First-principles data

- DyMgIn (space group P-62m): HSE06 undoped conductivity over relaxation time (300 K) 74 ×10¹⁸ per Ω m s, undoped conductivity over relaxation time (600 K) 73 ×10¹⁸ per Ω m s, undoped conductivity over relaxation time (900 K) 74 ×10¹⁸ per Ω m s
- 6R-PbI2: r2SCAN + SOC undoped conductivity over relaxation time (a, 900 K) 0.00014 ×10¹⁸ per Ω m s, undoped conductivity over relaxation time (c, 900 K) 3.9e-05 ×10¹⁸ per Ω m s
- SmCuP2 (space group I4/mmm): HSE06 undoped conductivity over relaxation time (300 K) 600 ×10¹⁸ per Ω m s, undoped conductivity over relaxation time (600 K) 590 ×10¹⁸ per Ω m s, undoped conductivity over relaxation time (900 K) 570 ×10¹⁸ per Ω m s
- Bi4As2S3 (space group P-3m1): HSE06 + SOC undoped conductivity over relaxation time (a, 300 K) 0.62 ×10¹⁸ per Ω m s, undoped conductivity over relaxation time (a, 600 K) 3.3 ×10¹⁸ per Ω m s, undoped conductivity over relaxation time (a, 900 K) 6.7 ×10¹⁸ per Ω m s, undoped conductivity over relaxation time (c, 300 K) 0.030 ×10¹⁸ per Ω m s, undoped conductivity over relaxation time (c, 600 K) 0.17 ×10¹⁸ per Ω m s, undoped conductivity over relaxation time (c, 900 K) 0.59 ×10¹⁸ per Ω m s
- defect chalcopyrite HgGa2Te4: HSE06 + SOC undoped conductivity over relaxation time (a, 600 K) 1.9e-05 ×10¹⁸ per Ω m s, undoped conductivity over relaxation time (a, 900 K) 0.0024 ×10¹⁸ per Ω m s, undoped conductivity over relaxation time (c, 600 K) 1.4e-05 ×10¹⁸ per Ω m s, undoped conductivity over relaxation time (c, 900 K) 0.0019 ×10¹⁸ per Ω m s
- ZrTi2Ni4As4 (space group Pm): r2SCAN + SOC (remark: The undoped crystal's own electrons and holes change the coefficient by 10 μV/K or more up to 10²¹ per cm³ at 300 K, up to 10²¹ at 600 K and up to 10²¹ at 900 K, and the second set's often at heavier doping and lower temperature too. Those values, of which some even have their sign reversed, hang on the overlap, and on giving electrons and holes the same relaxation time. r2SCAN can close a real gap. HSE06 gives these bands no gap) undoped conductivity over relaxation time (third, 300 K) 10 ×10¹⁸ per Ω m s, undoped conductivity over relaxation time (third, 600 K) 13 ×10¹⁸ per Ω m s, undoped conductivity over relaxation time (third, 900 K) 15 ×10¹⁸ per Ω m s
- BaVN2 (space group Cmce): r2SCAN + SOC (remark: The undoped crystal's own electrons and holes change the coefficient by 10 μV/K or more up to 10¹⁸ per cm³ at 300 K, up to 10²⁰ at 600 K and up to 10²¹ at 900 K, and the second set's often at heavier doping and lower temperature too. Those values, of which some even have their sign reversed, hang on the gap, and on giving electrons and holes the same relaxation time. r2SCAN usually makes a gap too narrow) undoped conductivity over relaxation time (c, 300 K) 0.0057 ×10¹⁸ per Ω m s, undoped conductivity over relaxation time (c, 600 K) 0.29 ×10¹⁸ per Ω m s, undoped conductivity over relaxation time (c, 900 K) 1.2 ×10¹⁸ per Ω m s
- In3AlAs4 (space group P-43m): r2SCAN + SOC (remark: The undoped crystal's own electrons and holes change the coefficient by 10 μV/K or more up to 10¹⁸ per cm³ at 900 K, and the second set's often at heavier doping and lower temperature too. Those values hang on the gap, and on giving electrons and holes the same relaxation time. r2SCAN usually makes a gap too narrow. HSE06 gives these bands a gap of 0.93 eV) undoped conductivity over relaxation time (600 K) 0.0062 ×10¹⁸ per Ω m s, undoped conductivity over relaxation time (900 K) 0.095 ×10¹⁸ per Ω m s
- CdSnAsP (space group I2_12_12_1): r2SCAN + SOC (remark: The undoped crystal's own electrons and holes change the coefficient by 10 μV/K or more up to 10¹⁸ per cm³ at 600 K and up to 10¹⁹ at 900 K, and the second set's often at heavier doping and lower temperature too. Those values, of which some even have their sign reversed, hang on the gap, and on giving electrons and holes the same relaxation time. r2SCAN usually makes a gap too narrow. HSE06 gives these bands a gap of 0.75 eV) undoped conductivity over relaxation time (a, 300 K) 0.00052 ×10¹⁸ per Ω m s, undoped conductivity over relaxation time (a, 600 K) 0.067 ×10¹⁸ per Ω m s, undoped conductivity over relaxation time (a, 900 K) 0.42 ×10¹⁸ per Ω m s, undoped conductivity over relaxation time (b, 300 K) 0.00046 ×10¹⁸ per Ω m s, undoped conductivity over relaxation time (b, 600 K) 0.061 ×10¹⁸ per Ω m s, undoped conductivity over relaxation time (b, 900 K) 0.38 ×10¹⁸ per Ω m s
- ZnGaAsS (space group R3m): r2SCAN + SOC undoped conductivity over relaxation time (900 K) 0.00060 ×10¹⁸ per Ω m s
- Ag2InAlSe4 (space group I-4): HSE06 + SOC undoped conductivity over relaxation time (a, 900 K) 0.00037 ×10¹⁸ per Ω m s, undoped conductivity over relaxation time (c, 900 K) 0.00037 ×10¹⁸ per Ω m s
- PrBi2O4Cl (space group P4/mmm): r2SCAN + SOC undoped conductivity over relaxation time (900 K) 0.00060 ×10¹⁸ per Ω m s
- Sr2Sn (space group Pnma): r2SCAN + SOC (remark: The undoped crystal's own electrons and holes change the coefficient by 10 μV/K or more up to 10¹⁸ per cm³ at 600 K and up to 10¹⁹ at 900 K, and the second set's often at heavier doping and lower temperature too. Those values, of which some even have their sign reversed, hang on the gap, and on giving electrons and holes the same relaxation time. r2SCAN usually makes a gap too narrow. HSE06 gives these bands a gap of 0.57 eV) undoped conductivity over relaxation time (a, 300 K) 0.00012 ×10¹⁸ per Ω m s, undoped conductivity over relaxation time (a, 600 K) 0.036 ×10¹⁸ per Ω m s, undoped conductivity over relaxation time (a, 900 K) 0.31 ×10¹⁸ per Ω m s, undoped conductivity over relaxation time (b, 300 K) 0.00016 ×10¹⁸ per Ω m s, undoped conductivity over relaxation time (b, 600 K) 0.056 ×10¹⁸ per Ω m s, undoped conductivity over relaxation time (b, 900 K) 0.52 ×10¹⁸ per Ω m s
- CaPtP (space group Pmc21): HSE06 + SOC undoped conductivity over relaxation time (a, 300 K) 2.0 ×10¹⁸ per Ω m s, undoped conductivity over relaxation time (a, 600 K) 4.6 ×10¹⁸ per Ω m s, undoped conductivity over relaxation time (a, 900 K) 8.1 ×10¹⁸ per Ω m s, undoped conductivity over relaxation time (b, 300 K) 2.0 ×10¹⁸ per Ω m s, undoped conductivity over relaxation time (b, 600 K) 4.4 ×10¹⁸ per Ω m s, undoped conductivity over relaxation time (b, 900 K) 6.7 ×10¹⁸ per Ω m s
- MgHgS2 (space group P-4m2): r2SCAN + SOC undoped conductivity over relaxation time (a, 900 K) 0.00069 ×10¹⁸ per Ω m s, undoped conductivity over relaxation time (c, 900 K) 0.00057 ×10¹⁸ per Ω m s
- Te3Se4 (space group C2/m): HSE06 + SOC undoped conductivity over relaxation time (best conducting, 300 K) 160 ×10¹⁸ per Ω m s, undoped conductivity over relaxation time (best conducting, 600 K) 160 ×10¹⁸ per Ω m s, undoped conductivity over relaxation time (best conducting, 900 K) 150 ×10¹⁸ per Ω m s, undoped conductivity over relaxation time (second, 300 K) 86 ×10¹⁸ per Ω m s, undoped conductivity over relaxation time (second, 600 K) 83 ×10¹⁸ per Ω m s, undoped conductivity over relaxation time (second, 900 K) 80 ×10¹⁸ per Ω m s
- HoCuPb (space group P63mc): HSE06 undoped conductivity over relaxation time (a, 300 K) 130 ×10¹⁸ per Ω m s, undoped conductivity over relaxation time (a, 600 K) 130 ×10¹⁸ per Ω m s, undoped conductivity over relaxation time (a, 900 K) 130 ×10¹⁸ per Ω m s, undoped conductivity over relaxation time (c, 300 K) 49 ×10¹⁸ per Ω m s, undoped conductivity over relaxation time (c, 600 K) 50 ×10¹⁸ per Ω m s, undoped conductivity over relaxation time (c, 900 K) 51 ×10¹⁸ per Ω m s
- SrMgSn (space group Pnma): HSE06 + SOC undoped conductivity over relaxation time (300 K) 2.9 ×10¹⁸ per Ω m s, undoped conductivity over relaxation time (600 K) 5.8 ×10¹⁸ per Ω m s, undoped conductivity over relaxation time (900 K) 9.6 ×10¹⁸ per Ω m s
- Ba2GaSbO (space group P21/m): HSE06 + SOC undoped conductivity over relaxation time (300 K) 0.00011 ×10¹⁸ per Ω m s, undoped conductivity over relaxation time (600 K) 0.040 ×10¹⁸ per Ω m s, undoped conductivity over relaxation time (900 K) 0.35 ×10¹⁸ per Ω m s
- YAg3Se3 (space group R-3): HSE06 + SOC undoped conductivity over relaxation time (a, 900 K) 0.00039 ×10¹⁸ per Ω m s, undoped conductivity over relaxation time (c, 900 K) 0.00067 ×10¹⁸ per Ω m s
- Y3ScS6 (space group P21/m): HSE06 + SOC undoped conductivity over relaxation time (best conducting, 900 K) 7.6e-05 ×10¹⁸ per Ω m s, undoped conductivity over relaxation time (second, 900 K) 6.8e-05 ×10¹⁸ per Ω m s, undoped conductivity over relaxation time (third, 900 K) 2.6e-05 ×10¹⁸ per Ω m s
- AgCu2PS4 (space group Pmn21): r2SCAN + SOC undoped conductivity over relaxation time (900 K) 0.00036 ×10¹⁸ per Ω m s
- rubidium-intercalated graphite (RbC8): r2SCAN + SOC (remark: The undoped crystal's own electrons and holes change the coefficient by 10 μV/K or more up to 10²¹ per cm³ at 300 K, up to 10²¹ at 600 K and up to 10²¹ at 900 K, and the second set's often at heavier doping and lower temperature too. Those values, of which some even have their sign reversed, hang on the overlap, and on giving electrons and holes the same relaxation time. r2SCAN can close a real gap. HSE06 gives these bands no gap) undoped conductivity over relaxation time (c, 300 K) 21 ×10¹⁸ per Ω m s, undoped conductivity over relaxation time (c, 600 K) 21 ×10¹⁸ per Ω m s, undoped conductivity over relaxation time (c, 900 K) 20 ×10¹⁸ per Ω m s
- Sr2Ca2As2O (space group I4/mmm): HSE06 + SOC undoped conductivity over relaxation time (a, 900 K) 0.00026 ×10¹⁸ per Ω m s, undoped conductivity over relaxation time (c, 900 K) 4.9e-05 ×10¹⁸ per Ω m s
- BaTiN2 (space group P4/nmm): HSE06 + SOC undoped conductivity over relaxation time (a, 900 K) 0.00061 ×10¹⁸ per Ω m s
- Pd3P2Se6S2 (space group P-3m1): r2SCAN + SOC (remark: The undoped crystal's own electrons and holes change the coefficient by 10 μV/K or more up to 10¹⁸ per cm³ at 900 K, and the second set's often at heavier doping and lower temperature too. Those values hang on the gap, and on giving electrons and holes the same relaxation time. r2SCAN usually makes a gap too narrow. HSE06 gives these bands a gap of 2.07 eV) undoped conductivity over relaxation time (900 K) 0.0022 ×10¹⁸ per Ω m s
- Hf2TiPd4As4 (space group Pm): HSE06 + SOC undoped conductivity over relaxation time (300 K) 14 ×10¹⁸ per Ω m s, undoped conductivity over relaxation time (600 K) 16 ×10¹⁸ per Ω m s, undoped conductivity over relaxation time (900 K) 19 ×10¹⁸ per Ω m s
- Ba5In4Te4S7 (space group Imm2): r2SCAN + SOC undoped conductivity over relaxation time (a, 900 K) 0.00032 ×10¹⁸ per Ω m s
- BaSrTe4 (space group P4/nbm): r2SCAN + SOC (remark: The undoped crystal's own electrons and holes change the coefficient by 10 μV/K or more up to 10¹⁸ per cm³ at 600 K and up to 10¹⁹ at 900 K, and the second set's often at heavier doping and lower temperature too. Those values hang on the gap, and on giving electrons and holes the same relaxation time. r2SCAN usually makes a gap too narrow. HSE06 gives these bands a gap of 0.94 eV) undoped conductivity over relaxation time (a, 300 K) 4.8e-05 ×10¹⁸ per Ω m s, undoped conductivity over relaxation time (a, 600 K) 0.045 ×10¹⁸ per Ω m s, undoped conductivity over relaxation time (a, 900 K) 0.57 ×10¹⁸ per Ω m s, undoped conductivity over relaxation time (c, 300 K) 7.7e-06 ×10¹⁸ per Ω m s, undoped conductivity over relaxation time (c, 600 K) 0.0061 ×10¹⁸ per Ω m s, undoped conductivity over relaxation time (c, 900 K) 0.064 ×10¹⁸ per Ω m s
- InGeS3 (space group C2/m): HSE06 + SOC undoped conductivity over relaxation time (900 K) 0.0022 ×10¹⁸ per Ω m s
- CuIn2PS2 (space group I-4m2): r2SCAN + SOC (remark: The undoped crystal's own electrons and holes change the coefficient by 10 μV/K or more up to 10¹⁸ per cm³ at 300 K, up to 10¹⁹ at 600 K and up to 10²⁰ at 900 K, and the second set's often at heavier doping and lower temperature too. Those values, of which some even have their sign reversed, hang on the gap, and on giving electrons and holes the same relaxation time. r2SCAN usually makes a gap too narrow. HSE06 gives these bands a gap of 0.97 eV) undoped conductivity over relaxation time (300 K) 0.026 ×10¹⁸ per Ω m s, undoped conductivity over relaxation time (600 K) 0.51 ×10¹⁸ per Ω m s, undoped conductivity over relaxation time (900 K) 1.7 ×10¹⁸ per Ω m s
- TbCoSi3 (space group I4mm): r2SCAN + SOC (remark: The undoped crystal's own electrons and holes change the coefficient by 10 μV/K or more up to 10²¹ per cm³ at 300 K, up to 10²¹ at 600 K and up to 10²¹ at 900 K, and the second set's often at heavier doping and lower temperature too. Those values, of which some even have their sign reversed, hang on the overlap, and on giving electrons and holes the same relaxation time) undoped conductivity over relaxation time (300 K) 330 ×10¹⁸ per Ω m s, undoped conductivity over relaxation time (600 K) 340 ×10¹⁸ per Ω m s, undoped conductivity over relaxation time (900 K) 340 ×10¹⁸ per Ω m s